Simulation summary

Within r²SCAN, half-Heusler ZrCoSb (F-43m) is found to have an isochoric thermal pressure coefficient γV at 300 K from r²SCAN of 3.36 MPa/K and an absolute value of the mean linear CTE at 300 K from r2SCAN of 7.8 ×10⁻⁶ K⁻¹.